Simulation summary

Within r2SCAN+U, LaFe₃(BO₃)₄ in R32 (remark: without scattering by spins) is found to have a r2SCAN+U phonon thermal conductivity in the a direction at 600 K from Boltzmann transport theory of 2.40 W m-1 K-1, a lattice contribution to the thermal conductivity along b at 600 K (Peierls–Boltzmann equation, r2SCAN with a Hubbard U correction) of 2.40 W m-1 K-1, a phonon thermal conductivity in the c direction at 600 K from the BTE with r2SCAN+U force constants of 2.09 W m-1 K-1, a largest eigenvalue of κ_lat (r2SCAN+U, phonon BTE, T = 600 K) of 2.40 W m-1 K-1 and an orientation-averaged κph at 600 K with all elements monoisotopic (Boltzmann transport, r2SCAN with a Hubbard U correction) of 2.32 W m-1 K-1.